Calculated properties

- B10CaO19Pr2 (C2, monoclinic): DFT (r2SCAN) unit-cell volume 652.8 Å³, number of formula units Z 2, volume per atom 10.20 Å³
- Ca2Ge2Se3Te (Pm, monoclinic): PET-MAD-S 1.6 (machine-learned potential) conventional cell volume (8 atoms) 210.8 Å³, volume per atom 26.35 Å³
- Au3Zr5 (P4/mmm, tetragonal): DFT (r2SCAN) unit-cell volume 166.2 Å³, number of atoms in the cell 8
- Se3SnSr2 (P-3m1, trigonal): DFT (r2SCAN) unit-cell volume 180.1 Å³, number of formula units Z 1
- Cd2MgSe5Sn2 (R3m, rhombohedral): rMS-RPBEl unit cell volume (hexagonal axes, Z = 3) 738.4 Å³
- Al2CTe (I-42d, tetragonal): DFT (r2SCAN) unit-cell volume (16 atoms) 298.7 Å³, volume per atom 18.67 Å³
- Ac4P3S (Cmmm): r2SCAN+rVV10 conventional cell volume (Z = 2) 485.1 Å³
- C15H12F3N3 (P-1, triclinic): r2SCAN+rVV10 unit cell volume 617.1 Å³, number of formula units Z 2, volume per atom 9.350 Å³
- MnAu2 (I4/mmm): MS-B86bl conventional cell volume (Z = 2) 98.70 Å³
- CuTiW (P4/nmm, tetragonal): hybrid DFT (HSE06) volume of the unit cell (6 atoms) 87.89 Å³
- PbSnTe2 (Amm2, orthorhombic): rev-vdW-DF2 volume of the unit cell 262.9 Å³, number of formula units Z 2
- MoRh2 (Immm, orthorhombic): r2SCAN+rVV10 unit cell volume (6 atoms) 84.77 Å³, volume per atom 14.13 Å³
- AlGa4Mg2 (I4/mmm, tetragonal): DFT (r2SCAN) unit cell volume (Z = 4) 523.6 Å³
- CaZrSn2O7 (C2): rigid-ion Morse (force field) cell volume V (Z = 2) 338.2 Å³
- At2Cs2K2O (I4/mmm, tetragonal): SG4 volume of the conventional unit cell (Z = 2) 585.9 Å³
- AsITe (P21/m, monoclinic): HSE06+D3 volume of the unit cell 199.4 Å³, number of formula units Z 2, volume per atom 33.23 Å³
- PbZr5 (P-62m, hexagonal): DFT (r2SCAN) conventional cell volume (6 atoms) 139.9 Å³
- Al2GaZn9 (P4/mmm, tetragonal): DFT (r2SCAN) unit cell volume (12 atoms) 179.0 Å³
- Cd2Hg2Se3S (C2): hybrid DFT (HSE06) volume of the unit cell 453.0 Å³, number of formula units Z 2
- HfO2 (Pbca): PET-OMat-S (machine-learned potential) unit cell volume (24 atoms) 316.7 Å³
- B2Ba2HgO6 (R-3m, rhombohedral): DFT (PBE) volume of the conventional unit cell (hexagonal axes, 33 atoms) 484.3 Å³
- CsAlSe2 (C2/c): DFT (PBEsol) unit-cell volume 531.4 Å³, number of formula units Z 4, volume per atom 33.21 Å³
- Br7Cr2Cs3 (I4/mmm, tetragonal): r2SCAN+U+rVV10 cell volume V (Z = 2) 791.0 Å³, volume per atom 32.96 Å³
- Ge2Pd2Sr (I4/mmm, tetragonal): DFT (PBEsol) volume of the unit cell 194.4 Å³, number of atoms in the cell 10
- CaIrO3-type magnesium metasilicate: DFT (r2SCAN) cell volume V 162.4 Å³, number of formula units Z 4, volume per atom 8.120 Å³
- CdHg4S5 (R3m, rhombohedral): DFT (PBEsol) unit cell volume (hexagonal axes) 756.8 Å³, number of formula units Z 3
- GeSSnTe (R3m, rhombohedral): DFT (r2SCAN) volume of the conventional unit cell (hexagonal axes) 323.0 Å³, number of formula units Z 3
- AuPd6Pt (Fm-3m, cubic): DFT (PBEsol) volume of the unit cell (32 atoms) 475.9 Å³, volume per atom 14.87 Å³
- CoIn2 (Fddd, orthorhombic): DFT (PBEsol) volume of the unit cell (Z = 16) 847.7 Å³
- Pd2Ta (Fmmm, orthorhombic): hybrid DFT (HSE06) unit cell volume (12 atoms) 188.6 Å³, volume per atom 15.72 Å³
- HfGe3O8 (Cm): DFT (PBEsol) unit-cell volume 284.6 Å³, number of formula units Z 2
- PtY3 (Pnma, orthorhombic): r2SCAN+rVV10 volume of the conventional unit cell (16 atoms) 440.3 Å³